Computed values

Q: What does r2SCAN give for Rh2As (Pnma)?
A: The formation energy per atom is -0.42 eV per atom.

Q: What does optB88-vdW give for cubic ZrCaO3 (Pm-3m)?
A: The formation energy per atom is -3.42 eV per atom.
In the lab, ZrCaO3 (Pnma) shows a formation enthalpy of -1766.9 kJ/mol, or -3.6625 eV/atom (298 K).

Task: estimate the r2SCAN result for Gd2CuSe4O12 (P21/c).
Answer: formation energy per atom -1.69 eV per atom

Task: estimate the SevenNet-l3i5+D3(BJ) (machine-learned potential) result for Ca6SO2I6 (P-31m).
Answer: formation energy per atom -2.11 eV per atom

Task: estimate the r2SCAN result for Cu5W (P-62m).
Answer: formation energy per atom 0.28 eV per atom

Q: What does r2SCAN give for Rh6HfSiP3 (P-6)?
A: The formation energy per atom is -0.92 eV per atom.

Q: What does HSE06 give for ZrHf2N4 (Cmcm)?
A: The formation energy per atom is -1.71 eV per atom.

Q: What does r2SCAN+rVV10 give for C11H6ClN4O3Re (P-1)?
A: The formation energy per atom is -0.24 eV per atom.

Q: What does r2SCAN give for PdCa2Ge3 (P6/mmm)?
A: The formation energy per atom is -0.75 eV per atom.

Q: What does r2SCAN+D3(BJ) give for C6F6 (P21/c)?
A: The formation energy per atom is -0.96 eV per atom.

Task: estimate the SCAN+rVV10 result for CdSrO2 (P3121).
Answer: formation energy per atom -2.07 eV per atom

Q: What does r2SCAN+rVV10 give for Ba2KCsI6 (R3)?
A: The formation energy per atom is -1.88 eV per atom.

Q: What does r2SCAN give for Y2CoZnC (P4/mmm)?
A: The formation energy per atom is -0.38 eV per atom.

Task: estimate the r2SCAN+rVV10 result for Bi2Hg (C2/c).
Answer: formation energy per atom 0.06 eV per atom

Q: What does r2SCAN give for CuPdSc2 (P4/mmm)?
A: The formation energy per atom is -0.59 eV per atom.

Task: estimate the r2SCAN+rVV10 result for Al4Cu3Ni (P4/mmm).
Answer: formation energy per atom -0.32 eV per atom